## Bi₂AgS₃Br (P2₁/m)
r2SCAN+rVV10 results
lowest optical phonon frequency at Γ: 25 cm^-1
highest zone-centre phonon wavenumber with the longitudinal-optical (LO) correction: 280 cm^-1

## ScCuBaSe₃ (C2/m)
vdW-DF3-opt2 results
net magnetic moment μ: 0.0 μB per atom

## SnIn₆Ca (Immm)
r2SCAN meta-GGA results
volume per atom: 26 Å³/atom

## In₂HSe₃I (Cm)
r2SCAN+rVV10 results
E_form: -0.5 eV per atom

## Nb₂CSn MAX phase (P6₃/mmc)
PET-OMat-S (machine-learned potential) results
volume per atom: 16 Å³/atom

## SnGeSSe3 (P3m1), neutral S interstitial, 24-atom cell, from the pure elements
RPBE+D3 results
remark: doubtful: it includes the strain energy of another functional's geometry
defect formation energy: 0.7 eV

## KTeO₃ (Fm-3m)
r2SCAN meta-GGA results
remark: without LO-TO splitting
top zone-centre optical mode: 609 cm^-1

## Tl(IO3)3 (R-3)
r2SCAN+rVV10 results
remark: without LO-TO splitting
top zone-centre optical mode: 805 cm^-1